Simulation summary

- rhombohedral Ga2Zn2Ni3 [R-3m, No. 166]: DFT-r2SCAN real part of the dielectric constant at a wavelength of 633 nm -10, absorptive part ε_2 of the complex permittivity for 633 nm light 13
- cubic ScKFr2Br6 [Fm-3m, No. 225]: r2SCAN+rVV10 V/N 37 Å³ per atom